Calculated properties

[Boltzmann equation in PET-OMat, on a structure that the potential relaxed and DFT didn't] VTi2O5 in C2/c, temperature: 300, grain: 50: phonon ⟨Γ/ω⟩ at 300 K (MLIP, BTE) = 2.65 %, MLIP-BTE fraction of phonon thermal conductivity arising from intermode tunneling at 300 K = 9.68 %, fractional four-phonon scattering rate Γ_4/Γ_tot of heat-carrying phonons at 300 K from the Boltzmann transport equation (BTE) using an ML interatomic potential = 6.3 %, thermal-conductivity-weighted median phonon mean free path at 300 K from the BTE with a machine-learning interatomic potential = 34.5 nm
[r²SCAN] Ru3Nb2Ge2 in R3m, at 300 kelvin: κ_L along a in a single 100 nm grain = 9.5 W/m-K, single-grain lattice thermal conductivity κ_l (b axis, 100 nm grain) = 9.5 W/m-K, phonon thermal conductivity in the c direction inside one 100 nm grain = 7.6 W/m-K
[r2SCAN+rVV10] C12H8FN2O2V in P-1: number of 2p electrons per nitrogen atom in filled states = 3.6, nitrogen 2p band centre (filled states only, valence band top at zero) = -4.55 eV, number of 1s electrons per hydrogen atom in filled states = 0.7, hydrogen 1s band centre (filled states only, valence band top at zero) = -5.80 eV, number of 3d electrons per vanadium atom in filled states = 2.9, vanadium 3d band centre (filled states only, valence band top at zero) = -3.03 eV
[r²SCAN] CaLaRu2Sn2 in P4mm: absorptive part of the interband relative permittivity at 3 eV = 8.9, absorptive part of the interband relative permittivity at 5 eV = 7.3
[r2SCAN+rVV10] CaBaTe2 in C2/m: E_f = -1.98 eV/atom
[r2SCAN+rVV10] C14H7Cl2FN2O3 in P-1: energy above the convex hull = 345 meV atom⁻¹, cohesive energy (E_coh) = 5.25 eV/atom, mass density = 1.76 g cm⁻³
[r²SCAN] Cu2InGe in P21/m: L* = 87, CIELAB a* (+ red, − green) = -1, CIELAB b* = 1, C* value in CIELAB color space = 1
[r²SCAN] CuMg3Ca in Cmmm: bulk modulus K = 40 GPa
[HISS] MnPt14Pd in P4/mmm, neutral Pd-on-Pt antisite (site 2 of 5), 32-atom cell: density of states within about 0.4 eV of the Fermi energy = 0.497 states/eV per atom, spin polarisation of the electronic states near the Fermi level = -46.64 %, net μ_spin per cell = 25.2 Bohr magnetons, max. atomic spin moment m_s = 4.412 Bohr magnetons
[r²SCAN] Ga2PdNiSr in I-4m2: absorptive part of the interband relative permittivity at 3 eV = 7.2, absorptive part of the interband relative permittivity at 5 eV = 5.1
[r²SCAN] MoTiSi4 in C2/m: real part of the dielectric function at 633 nm = 11, dielectric loss factor ε″ at 633 nm wavelength = 19
[HISS+SOC] Al5P3Sb2 in R3m, biaxially strained by -1.5% in the (10-10) plane: computed minimum direct energy gap = 1.275 eV, total energy per atom referenced to zero strain = 5.479 meV atom⁻¹, mean in-plane normal stress in the tension-positive convention = -2.513 GPa
[r²SCAN] Ag3PtSc4 in P4/mmm: Sc–Pt nearest-neighbor distance = 2.85 Å, Sc–Ag nearest-neighbor distance = 2.94 Å
[r²SCAN] Pd3Ni in I4/mmm: real part of the dielectric function at 633 nm = -17, dielectric loss factor ε″ at 633 nm wavelength = 18
[PET-OMat-S (machine-learned potential)] Ag4TeSe5 in I4/m: bulk modulus K = 59 GPa
[r2SCAN, from the optical spectrum] NH4Ga4F12 in I-43m: plasma frequency of the Drude term = 3.00 eV
[HSE06] Lu2SiO5 in P21/c, (10-1) surface, ending in O over O, O and Lu, from the bulk band edges: CBM depth below vacuum = 1.43 eV
[PBEsol + spin-orbit coupling] SrPt4Ge12 in Im-3: unscreened plasma frequency = 3.2 eV, ⟨v_F²⟩^(1/2) = 0.40 ×10⁶ m/s, logarithmic average phonon frequency ω_log = 11 meV, ħω̄_2 = 15 meV, λ⟨ω²⟩ = 200 meV², energy below which phonons contribute 50% of the EPC constant λ = 12 meV
[r²SCAN] OsFe4 in Fmmm: G = 62 GPa, modulus of elasticity in tension = 170 GPa
[r²SCAN] C-type aluminum metaphosphate: E_f = -2.55 eV/atom
[PET-OMAD-S (machine-learned potential)] AlAg8 in I4/mmm: E_f = -0.04 eV/atom
[r2SCAN + spin-orbit coupling] cesium metavanadate in Pbcm, electrons as charge carriers (remark: The electrons are so heavy that they may hop rather than move in bands, which the calculation assumes): S at carrier concentration 1e+18 cm⁻³ and T = 600 K = -817 μV K⁻¹, S at carrier concentration 1e+19 cm⁻³ and T = 600 K = -619 μV K⁻¹, S at carrier concentration 1e+20 cm⁻³ and T = 600 K = -420 μV K⁻¹, S at carrier concentration 1e+21 cm⁻³ and T = 600 K = -220 μV K⁻¹
[r2SCAN+rVV10] ZnTe(110) (F-43m) deposited on TiO2(101) (I41/amd): work per unit area to separate the interface into two free surfaces = 0.23 J m-2, d_min (film–substrate) = 2.84 Å, interface dipole Δ = -0.28 eV
[r²SCAN] V4MoIr5 in P4/mmm: plasma energy = 6.01 eV, root-mean-square Fermi velocity = 5.09 ×10⁵ m/s, ρ·λ = 7.67 ×10⁻¹⁶ Ω m², minimum plasma frequency = 4.98 eV, ω_p,max = 6.47 eV, ρ × λ (best axis) = 6.42 ×10⁻¹⁶ Ω m²